Simulation summary

Calculations on monoclinic In3AlSb2As2 (C2) (pressure: 1.5 GPa) with DD-r2SCANH+SOC yield a calculated band gap Eg of 0.88 eV.

With DD-RSH-CAM, we obtain for copper substituting for zinc in tetragonal zinc cyanamide (I-42d) (remark: further charges may be stable) a (+1/0) level relative to the valence band maximum of 0.80 eV, a (+1/0) level's depth below the conduction band minimum of 5.50 eV, a (0/-1) level relative to the valence band maximum of 4.25 eV and a (0/-1) level's depth below the conduction band minimum of 2.05 eV.